Computed values

zinc-blende AlP (+0.75% shear strain between [001] and [110]) was studied in GW (G₀W₀@PBE), where its calculated band gap Eg equals 2.3 eV. In experiments on unstrained AlP (F-43m), the band gap is 2.45 eV (300 K).
Within DFT-r2SCAN, hcp Mg is found to have a bulk resistivity at room temperature of 4 μΩ-cm. In experiments on it, the resistivity is 4.4 μΩ cm (293 K).